Formula	Space group	Theory	Result
In8 S3 Se3 Te2	P3m1, No. 156	PBE+D3(BJ)	unit cell volume (16 atoms) 471.0 Å³
Mn1 Pd2 Zn1	Fm-3m, No. 225	TM	unit cell volume (16 atoms) 225.6 Å³
Al1 Na1 Se2	I-42d, No. 122	PET-OMAD-S+D3(BJ) (machine-learned potential)	unit cell volume 387.4 Å³; number of formula units Z 4; volume per atom 24.22 Å³
Mg1 Pb3 Se3 Te1	Pm, No. 6	PBEsol	unit cell volume 222.6 Å³; number of atoms in the cell 8